Q: What does r2SCAN+rVV10 give for Na4EuSi2Se6 (C2)?
A: The mean net atomic charge of Na from Bader analysis is 0.86 e, the mean net atomic charge of Eu from Bader analysis is 1.47 e, the mean net atomic charge of Si from Bader analysis is 1.67 e and the mean net atomic charge of Se from Bader analysis is -1.37 e.

Q: What does r2SCAN give for Na2HfSi2O7 (No. 2)?
A: The mean net atomic charge of Na from Bader analysis is 0.89 e, the mean net atomic charge of Hf from Bader analysis is 2.81 e, the mean net atomic charge of Si from Bader analysis is 3.32 e and the mean net atomic charge of O from Bader analysis is -1.60 e.

Q: What does r2SCAN+U give for Cr2AsO6 (P42/mnm)?
A: The mean net atomic charge of Cr from Bader analysis is 2.02 e, the mean net atomic charge of As from Bader analysis is 2.91 e and the mean net atomic charge of O from Bader analysis is -1.16 e.

Task: estimate the r2SCAN result for V2MnCoIr2Al2 (No. 115).
Answer: mean net atomic charge of V from Bader analysis 1.13 e, mean net atomic charge of Mn from Bader analysis 0.04 e, mean net atomic charge of Co from Bader analysis -0.53 e, mean net atomic charge of Ir from Bader analysis -2.87 e and mean net atomic charge of Al from Bader analysis 1.99 e

Task: estimate the r2SCAN+rVV10 result for C6H6KLiO7 (P-1).
Answer: mean net atomic charge of K from Bader analysis 0.89 e, mean net atomic charge of Li from Bader analysis 0.90 e, mean net atomic charge of H from Bader analysis 0.25 e, mean net atomic charge of C from Bader analysis 0.95 e and mean net atomic charge of O from Bader analysis -1.29 e

Q: What does r2SCAN give for La2SnSi2 (No. 65)?
A: The mean net atomic charge of La from Bader analysis is 1.36 e, the mean net atomic charge of Sn from Bader analysis is -0.87 e and the mean net atomic charge of Si from Bader analysis is -0.92 e.

Task: estimate the r2SCAN result for Ta4Ir5 (No. 139).
Answer: mean net atomic charge of Ta from Bader analysis 1.19 e and mean net atomic charge of Ir from Bader analysis -0.95 e

Q: What does r2SCAN give for IrPS (No. 14)?
A: The mean net atomic charge of Ir from Bader analysis is 0.18 e, the mean net atomic charge of P from Bader analysis is 0.35 e and the mean net atomic charge of S from Bader analysis is -0.53 e.

Task: estimate the r2SCAN+rVV10 result for C18H36Cl4N8O6Pt (No. 2).
Answer: mean net atomic charge of N from Bader analysis -0.95 e, mean net atomic charge of H from Bader analysis 0.12 e, mean net atomic charge of Pt from Bader analysis 1.23 e, mean net atomic charge of C from Bader analysis 0.53 e, mean net atomic charge of O from Bader analysis -0.95 e and mean net atomic charge of Cl from Bader analysis -0.45 e

Task: estimate the r2SCAN result for Pd4CuInP (P4/mmm).
Answer: mean net atomic charge of Pd from Bader analysis -0.20 e, mean net atomic charge of Cu from Bader analysis 0.08 e, mean net atomic charge of In from Bader analysis 0.71 e and mean net atomic charge of P from Bader analysis 0.01 e

Q: What does r2SCAN give for Fr3(HSeO4)(SeO4) (No. 8)?
A: The mean net atomic charge of Fr from Bader analysis is 0.92 e, the mean net atomic charge of H from Bader analysis is 0.64 e, the mean net atomic charge of Se from Bader analysis is 2.92 e and the mean net atomic charge of O from Bader analysis is -1.16 e.

Q: What does r2SCAN give for Tl2BaRuF8 (P2/m)?
A: The mean net atomic charge of Tl from Bader analysis is 0.89 e, the mean net atomic charge of Ba from Bader analysis is 1.74 e, the mean net atomic charge of Ru from Bader analysis is 2.19 e and the mean net atomic charge of F from Bader analysis is -0.71 e.